Calculated properties

At the DFT (r2SCAN) level, monoclinic ScGaSi (space group C2/m, #12) shows a hyperbolic window width of 0.00 eV and a mean imaginary part of the interband dielectric function from 800 to 2500 nm of 48.

According to DFT (r2SCAN), orthorhombic CaGe (space group Cmcm, #63) has a C11 of 104 GPa, a C12 of 25.1 GPa, a C13 of 26.7 GPa, a C22 of 96.6 GPa, a C23 of 27.5 GPa and a C33 of 105 GPa.

At the r²SCAN+rVV10 level, Cmce Ga(001) on P-3m1 MgI2(01-11) (remark: this method failed a lab check: work of separation) shows a work of separation W<sub>sep</sub> of 0.283 J m⁻².

According to hybrid DFT (HSE06), Zn4SSeTe2 (space group Cm) (+1.5% uniaxial strain along [010]) has a mean atomic volume of 25.3 Å^3/atom.

At the DFT (r2SCAN) level, the (10-11) hexagonal LaPt<sub>2</sub>Zn<sub>3</sub> surface (space group P6/mmm, #191) (Zn termination above Pt and, on the other side, Pt termination above LaZn<sub>2</sub>) shows an average surface energy of the two slab faces of 1.31 J m⁻² and a mean tensile surface stress τ (in-plane average) of 1.4 N/m.

At the r²SCAN+rVV10 level, rhombohedral Y<sub>8</sub>SiTe<sub>4</sub>S<sub>3</sub> (space group R-3m, #166) shows a B<sub>0</sub> of 77 GPa.

According to r²SCAN+U, cubic SrCu<sub>3</sub>O<sub>4</sub> (space group Pm-3n, #223) has a mean free path at which the normalized cumulative κ<sub>ph</sub> reaches 0.5 at 300 K in r²SCAN+U BTE calculations of 38.1 nm and a 4-phonon to total scattering rate ratio τ<sub>4ph</sub>⁻¹/τ<sub>tot</sub>⁻¹ for heat-carrying modes (phonon BTE, r2SCAN+U, 300 K) of 4.0 %.

At the DFT (r2SCAN) level, orthorhombic ErNiAl<sub>4</sub> (space group Cmcm, #63) shows a mean imaginary part of the interband dielectric function from 800 to 2500 nm of 37.

According to r²SCAN+rVV10, tetragonal LaYAs<sub>2</sub> (space group P4/mmm, #123) has an interband imaginary permittivity ε″ at 0.5 eV of 5.6, an interband imaginary permittivity ε″ at 0.75 eV of 8.7, an interband imaginary permittivity ε″ at 1 eV of 9.3, an interband imaginary permittivity ε″ at 1.25 eV of 8.9, an interband imaginary permittivity ε″ at 1.5 eV of 9.3 and an interband imaginary permittivity ε″ at 2 eV of 8.8.

At the MACE-MPA-0 (machine-learned potential) level, TaV3Co4Ge4 (space group Cm) shows a mean atomic volume of 13.3 Å^3/atom.

According to r²SCAN+U, triclinic SrMgCr(PO<sub>4</sub>)<sub>2</sub> (space group P-1, #2) has a maximum sphere-projected spin moment of 3.04 μB.

According to r²SCAN+rVV10, trigonal VOSe (space group P3m1, #156) has a mean imaginary part of the interband dielectric function from 800 to 2500 nm of 21.